Simulation summary

Q: What does r2SCAN give for Sr2Cr2O5N [P4/mmm, no. 123]?
A: The Néel temperature is 88 K, the magnetic transition temperature (MFA) is 641 K, the Curie–Weiss temperature is 390 K, the energy span of the magnon dispersion is 533 meV, the maximum magnon velocity is 50 km s⁻¹ and the spin-wave velocity along the slowest direction is 34 km s⁻¹.

Task: estimate the LDA result for YRuIr [Imma, no. 74] (under biaxial strain of -3% in the (001) plane).
Answer: density of states within about 0.2 eV of the Fermi energy 0.937 states/eV per atom

Q: What does r2SCAN+rVV10 give for the Cu3Al(100)/Tl2O(0001) interface?
A: The shortest film–substrate distance is 2.62 Å and the potential step due to the interface dipole is 0.95 eV.

Task: estimate the r2SCAN result for Cu2HgSnSeS3 [Cm].
Answer: C11 112 GPa, C12 36.8 GPa, C13 58.1 GPa, C22 106 GPa, C23 58.6 GPa and C33 87.1 GPa

Task: estimate the r2SCAN result for a cadmium divacancy (VCd–VCd) in zinc-blende cadmium telluride (remark: v_Cd–v_Cd(0) can rearrange into a lower defect; the host may rearrange around v_Cd–v_Cd(0); v_Cd–v_Cd can rearrange into a lower defect).
Answer: metastable acceptor ionization energy (0/−1) 0.64 eV

Task: estimate the r2SCAN result for Rh4Ir5 [I4/mmm].
Answer: electronic density of states at the Fermi level N(E_F) 0.90 per eV per atom

Q: What does r2SCAN+rVV10 give for the RbLaSe2(10-14)/CuGaS2(101) interface?
A: The work of separation is 0.666 J/m2, the shortest film–substrate distance is 2.33 Å and the potential step due to the interface dipole is -1.34 eV.

Task: estimate the r2SCAN result for Sr2Ir2Ge2B [C2/m].
Answer: wavelength of the dip in R(λ) 490 nm and R at the reflectance dip 35 %

Task: estimate the r2SCAN result for NbGe6 [P-1, no. 2].
Answer: crystallographic density D_x 6.19 g/cm3, decomposition energy ΔE_d (compound minus competing phases) 108 meV atom⁻¹ and DOS at the Fermi level 0.14 per eV per atom

Task: estimate the r2SCAN with HSE06 band edges result for O on P's site in chalcopyrite MgSiP2 [I-42d].
Answer: zero-phonon energy for electron capture at a centre of charge +1 1.03 eV and classical CC-diagram barrier to nonradiative electron trapping by a defect of charge +1 0.01 eV

Task: estimate the r2SCAN result for AlNb3(PO4)6 [R3, no. 146].
Answer: mean atomic volume 13.8 Å³/atom

Q: What does r2SCAN give for SrNi2B2C [I4/mmm, no. 139]?
A: The C11 is 239 GPa, the C12 is 107 GPa, the C13 is 104 GPa, the C33 is 250 GPa, the C44 is 65.1 GPa and the C66 is 97.7 GPa.